1. triclinic Sr8Ga3 (P-1): DFT (r2SCAN) energy above hull (E_hull) 34 meV/atom, E_coh per atom 2.33 eV atom⁻¹, density of states at the Fermi level 0.20 per eV per atom, bare Sommerfeld coefficient 5.1 mJ/(mol K²), D_calc 3.63 g cm⁻³
2. Y3SnS6 (Cmc21): DFT (r2SCAN) energy above hull (E_hull) 68 meV/atom, E_coh per atom 5.20 eV atom⁻¹, density of states at the Fermi level 0.12 per eV per atom, bare Sommerfeld coefficient 2.8 mJ/(mol K²), D_calc 4.07 g cm⁻³, spin-orbit-corrected formation energy per atom -1.860 eV atom⁻¹
3. monoclinic Ca2GaMoO6 (P21/c): r²SCAN+U heat capacity at 50 K and constant volume 21 J/(mol K), heat capacity at 100 K and constant volume 77 J/(mol K), heat capacity at 200 K and constant volume 157 J/(mol K), heat capacity at 298 K and constant volume 196 J/(mol K), heat capacity at 600 K and constant volume 233 J/(mol K), heat capacity at 1000 K and constant volume 243 J/(mol K)
4. monoclinic La2CuSn2 (C2/m): DFT (r2SCAN) energy above hull (E_hull) 37 meV/atom, E_coh per atom 4.39 eV atom⁻¹, density of states at the Fermi level 0.34 per eV per atom, bare Sommerfeld coefficient 4.00 mJ/(mol K²), D_calc 7.06 g cm⁻³, spin-orbit-corrected formation energy per atom -0.734 eV atom⁻¹
5. tetragonal CaPd7As2 (I4/mmm): DFT (r2SCAN) energy above hull (E_hull) 62 meV/atom, E_coh per atom 4.14 eV atom⁻¹, density of states at the Fermi level 0.39 per eV per atom, bare Sommerfeld coefficient 9.2 mJ/(mol K²), D_calc 9.19 g cm⁻³
6. cubic Sc2Rh6C (Fm-3m): DFT (r2SCAN) energy above hull (E_hull) 0.0 meV/atom, E_coh per atom 6.06 eV atom⁻¹, density of states at the Fermi level 0.56 per eV per atom, bare Sommerfeld coefficient 11.97 mJ/(mol K²), D_calc 9.56 g cm⁻³
7. K2Se2 (P-62m): r²SCAN+rVV10 50 K vibrational entropy 30.8 J/(mol K), 100 K vibrational entropy 76.8 J/(mol K), 200 K vibrational entropy 137.2 J/(mol K), 298 K vibrational entropy 175.6 J/(mol K), 600 K vibrational entropy 244.0 J/(mol K), 1000 K vibrational entropy 294.8 J/(mol K)
8. orthorhombic K3InP2 (Ibam): r²SCAN+rVV10 50 K vibrational entropy 34.8 J/(mol K), 100 K vibrational entropy 91.8 J/(mol K), 200 K vibrational entropy 177.0 J/(mol K), 298 K vibrational entropy 232.2 J/(mol K), 600 K vibrational entropy 334.2 J/(mol K), 1000 K vibrational entropy 410.4 J/(mol K)